Task: estimate the DFT (PBEsol) result for orthorhombic Al2S2Se (space group Imm2, no. 44).
Answer: cell volume V (Z = 2) 222.6 Å³

Task: estimate the r2SCAN meta-GGA result for hexagonal Hf2AlB6 (space group P6/mmm, no. 191).
Answer: cell volume (Z = 1) 84.88 Å³